- MgNiO3 [R-3, no. 148]: r2SCAN+U with spin–orbit coupling intrinsic S at T = 900 K (DOS scattering model) 119 uV/K
- rhombohedral B4C: r2SCAN with spin–orbit coupling intrinsic S at T = 900 K (DOS scattering model) 536 uV/K
- HfSe2 [R-3m, no. 166]: r2SCAN with spin–orbit coupling (remark: The undoped crystal's own electrons and holes change the coefficient by 10 μV/K or more up to 10¹⁸ per cm³ at 600 K and up to 10¹⁹ at 900 K, and the second set's often at heavier doping and lower temperature too. Those values hang on the gap, and on giving electrons and holes the same relaxation time. r2SCAN usually makes a gap too narrow. HSE06 gives these bands a gap of 0.83 eV) intrinsic S at T = 300 K (DOS scattering model) 671 uV/K, intrinsic S at T = 600 K (DOS scattering model) 295 uV/K, intrinsic S at T = 900 K (DOS scattering model) 162 uV/K
- Ag2PO3F [C2/c, no. 15]: r2SCAN with spin–orbit coupling (remark: The undoped crystal's own electrons and holes change the coefficient by 10 μV/K or more up to 10¹⁸ per cm³ at 900 K, and the second set's often at heavier doping and lower temperature too. Those values hang on the gap, and on giving electrons and holes the same relaxation time. r2SCAN usually makes a gap too narrow. HSE06 gives these bands a gap of 2.65 eV; The holes are so heavy that they may hop rather than move in bands, which the calculation assumes) intrinsic S at T = 900 K (DOS scattering model) -724 uV/K